Calculated properties

[r2SCAN+U] cobalt tin oxide (Co3SnO8) (P63mc, no. 186): occupation n_3d per Co atom = 6.9, occupied Co 3d band center relative to the valence band maximum = -3.27 eV, occupation n_5s per Sn atom = 0.6, occupied Sn 5s band center relative to the valence band maximum = -6.63 eV, occupation n_5p per Sn atom = 0.8, occupied Sn 5p band center relative to the valence band maximum = -4.45 eV
[r2SCAN+rVV10] Rb2SeTe (Pnma, no. 62): occupation n_4p per Rb atom = 6.0, occupied Rb 4p band center relative to the valence band maximum = -11.28 eV, occupation n_5s per Te atom = 1.9, occupied Te 5s band center relative to the valence band maximum = -9.93 eV, occupation n_5p per Te atom = 4.6, occupied Te 5p band center relative to the valence band maximum = -1.57 eV
[DFT-r2SCAN] Ba2LaSbO6 (R-3): occupation n_5s per Sb atom = 0.7, occupied Sb 5s band center relative to the valence band maximum = -6.76 eV, occupation n_5p per Sb atom = 1.1, occupied Sb 5p band center relative to the valence band maximum = -3.62 eV, occupation n_2p per O atom = 5.1, occupied O 2p band center relative to the valence band maximum = -1.41 eV
[r2SCAN+rVV10] C18H10F12I2N2 (P-1, no. 2): occupation n_2p per C atom = 2.4, occupied C 2p band center relative to the valence band maximum = -5.38 eV, occupation n_1s per H atom = 0.7, occupied H 1s band center relative to the valence band maximum = -5.65 eV, occupation n_2p per N atom = 3.6, occupied N 2p band center relative to the valence band maximum = -3.62 eV
[DFT-r2SCAN] ytterbium scandium oxide (Yb3ScO6) (R-3, no. 148): occupation n_2p per O atom = 4.9, occupied O 2p band center relative to the valence band maximum = -2.45 eV
[r2SCAN+rVV10] La2AgSb4 (P-4m2): occupation n_5s per Sb atom = 1.6, occupied Sb 5s band centre relative to E_F = -8.92 eV, occupation n_5p per Sb atom = 3.5, occupied Sb 5p band centre relative to E_F = -2.13 eV
[DFT-r2SCAN] CAS2 (P-3c1, no. 165): occupation n_3p per Al atom = 0.7, occupied Al 3p band center relative to the valence band maximum = -3.62 eV, occupation n_3p per Si atom = 0.9, occupied Si 3p band center relative to the valence band maximum = -4.12 eV, occupation n_2p per O atom = 5.2, occupied O 2p band center relative to the valence band maximum = -2.53 eV
[r2SCAN+rVV10] Ba4NP (P2/m, no. 10): occupation n_5p per Ba atom = 6.0, occupied Ba 5p band centre relative to E_F = -14.08 eV, occupation n_3p per P atom = 4.8, occupied P 3p band centre relative to E_F = -1.98 eV, occupation n_2p per N atom = 4.7, occupied N 2p band centre relative to E_F = -1.83 eV
[r2SCAN+rVV10] C11H15FN2O5 (C2, no. 5): occupation n_2p per N atom = 3.3, occupied N 2p band center relative to the valence band maximum = -5.78 eV, occupation n_2p per F atom = 5.2, occupied F 2p band center relative to the valence band maximum = -6.16 eV
[DFT-r2SCAN] intermetallic LaNb2Os2 (I4/mmm, no. 139): occupation n_5d per Os atom = 6.9, occupied Os 5d band centre relative to E_F = -2.72 eV
[DFT-r2SCAN] intermetallic RhPdAgIn (F-43m, no. 216): occupation n_4d per Rh atom = 8.6, occupied Rh 4d band centre relative to E_F = -1.67 eV, occupation n_4d per Pd atom = 9.4, occupied Pd 4d band centre relative to E_F = -2.79 eV, occupation n_4d per Ag atom = 9.8, occupied Ag 4d band centre relative to E_F = -4.55 eV
[DFT-r2SCAN] barium indium germanide (BaInGe) (P63/mmc, no. 194): occupation n_4s per Ge atom = 1.5, occupied Ge 4s band centre relative to E_F = -8.41 eV, occupation n_4p per Ge atom = 3.3, occupied Ge 4p band centre relative to E_F = -2.34 eV
[r2SCAN+rVV10] K2Sc2USe6 (C2/m): occupation n_4p per Se atom = 4.7, occupied Se 4p band center relative to the valence band maximum = -2.48 eV
[DFT-r2SCAN] intermetallic BaMgPtGa2 (Imm2, no. 44): occupation n_4p per Ga atom = 2.6, occupied Ga 4p band centre relative to E_F = -2.38 eV
[DFT-r2SCAN] americium (Fm-3m, no. 225): occupation n_6d per Am atom = 1.7, occupied Am 6d band centre relative to E_F = -1.28 eV, occupation n_5f per Am atom = 6.7, occupied Am 5f band centre relative to E_F = -0.79 eV
[DFT-r2SCAN] intermetallic BaCa6Mg (R-3m, no. 166): occupation n_5p per Ba atom = 6.0, occupied Ba 5p band centre relative to E_F = -14.22 eV
[r2SCAN+rVV10] C16H10F10KNO (P-1, no. 2): occupation n_3p per K atom = 6.0, occupied K 3p band center relative to the valence band maximum = -13.30 eV, occupation n_2p per C atom = 2.4, occupied C 2p band center relative to the valence band maximum = -6.23 eV, occupation n_2p per O atom = 4.5, occupied O 2p band center relative to the valence band maximum = -4.59 eV
[r2SCAN+rVV10] AsS6Sb3 (Pmc21, no. 26): occupation n_5s per Sb atom = 1.9, occupied Sb 5s band center relative to the valence band maximum = -8.08 eV, occupation n_5p per Sb atom = 2.4, occupation n_4s per As atom = 1.9, occupied As 4s band center relative to the valence band maximum = -10.19 eV, occupation n_4p per As atom = 2.6
[DFT-r2SCAN] intermetallic Nb5Co (Cmmm, no. 65): occupation n_4d per Nb atom = 4.3, occupied Nb 4d band centre relative to E_F = -1.90 eV, occupation n_3d per Co atom = 7.7, occupied Co 3d band centre relative to E_F = -2.43 eV
[r2SCAN+rVV10] potassium thallium cadmium chloride (KTlCdCl4) (P21/m, no. 11): occupation n_3p per K atom = 6.0, occupied K 3p band center relative to the valence band maximum = -11.64 eV, occupation n_6s per Tl atom = 2.0, occupied Tl 6s band center relative to the valence band maximum = -2.72 eV, occupation n_6p per Tl atom = 0.7, occupation n_4d per Cd atom = 10
[DFT-r2SCAN] intermetallic La2Ag3AuGa4 (P-4m2, no. 115): occupation n_5d per La atom = 2.1, occupied La 5d band centre relative to E_F = -2.14 eV, occupation n_4f per La atom = 0.1, occupied La 4f band centre relative to E_F = -1.66 eV, occupation n_4d per Ag atom = 9.7, occupied Ag 4d band centre relative to E_F = -5.35 eV
[DFT-r2SCAN] intermetallic Ti4CrAu3 (P4/mmm, no. 123): occupation n_3d per Ti atom = 2.9, occupied Ti 3d band centre relative to E_F = -1.72 eV, occupation n_3d per Cr atom = 5.2, occupied Cr 3d band centre relative to E_F = -1.74 eV, occupation n_5d per Au atom = 9.6, occupied Au 5d band centre relative to E_F = -5.27 eV
[DFT-r2SCAN] TiPdCu2Zn (P21/m): occupation n_3d per Zn atom = 10, occupied Zn 3d band centre relative to E_F = -7.77 eV
[DFT-r2SCAN] intermetallic La2PtAu3 (Pmm2, no. 25): occupation n_5d per Au atom = 9.6, occupied Au 5d band centre relative to E_F = -4.76 eV
[DFT-r2SCAN] gold zirconium nitride (AuZr6N4) (Cmcm, no. 63): occupation n_5d per Au atom = 9.4, occupied Au 5d band centre relative to E_F = -5.61 eV, occupation n_4d per Zr atom = 2.7, occupied Zr 4d band centre relative to E_F = -3.16 eV, occupation n_2p per N atom = 4.1, occupied N 2p band centre relative to E_F = -5.11 eV
[DFT-r2SCAN] AsCeNZn (R-3m, no. 166): occupation n_4s per As atom = 1.7, occupied As 4s band center relative to the valence band maximum = -10.87 eV, occupation n_4p per As atom = 4.4, occupied As 4p band center relative to the valence band maximum = -2.62 eV, occupation n_2p per N atom = 3.7, occupied N 2p band center relative to the valence band maximum = -2.44 eV
[DFT-r2SCAN] hafnium titanium niobium oxide (Hf2TiNbO) (P4/mmm, no. 123): occupation n_5d per Hf atom = 2.9, occupied Hf 5d band centre relative to E_F = -1.97 eV, occupation n_3d per Ti atom = 2.7, occupied Ti 3d band centre relative to E_F = -1.78 eV, occupation n_4d per Nb atom = 4.4, occupied Nb 4d band centre relative to E_F = -1.54 eV
[r2SCAN+rVV10] Y2IrTe (R3m): occupation n_4d per Y atom = 1.9, occupied Y 4d band centre relative to E_F = -2.69 eV, occupation n_5d per Ir atom = 8.3, occupied Ir 5d band centre relative to E_F = -2.27 eV, occupation n_5s per Te atom = 1.7, occupied Te 5s band centre relative to E_F = -11.59 eV
[DFT-r2SCAN] MnNi2Al5 (I4/mmm): occupation n_3d per Mn atom = 5.9, occupied Mn 3d band centre relative to E_F = -2.66 eV, occupation n_3d per Ni atom = 9.0, occupied Ni 3d band centre relative to E_F = -2.59 eV, occupation n_3p per Al atom = 2.3, occupied Al 3p band centre relative to E_F = -4.51 eV
[DFT-r2SCAN] intermetallic EuCu2Ga3 (P6/mmm, no. 191): occupation n_5d per Eu atom = 1.9, occupied Eu 5d band centre relative to E_F = -3.05 eV, occupation n_4f per Eu atom = 6.8, occupied Eu 4f band centre relative to E_F = -0.34 eV, occupation n_3d per Cu atom = 9.7, occupied Cu 3d band centre relative to E_F = -3.53 eV
[r2SCAN+U] As4Cu3HNa5O16 (P-1, no. 2): occupation n_4p per As atom = 1.2, occupied As 4p band center relative to the valence band maximum = -4.73 eV, occupation n_2p per O atom = 5.1, occupied O 2p band center relative to the valence band maximum = -2.57 eV
[DFT-r2SCAN] calcium cobalt germanide (Ca3Co4Ge4) (I-43m, no. 217): occupation n_3d per Co atom = 8.0, occupied Co 3d band centre relative to E_F = -1.85 eV, occupation n_4s per Ge atom = 1.6, occupied Ge 4s band centre relative to E_F = -8.91 eV, occupation n_4p per Ge atom = 3.5, occupied Ge 4p band centre relative to E_F = -2.91 eV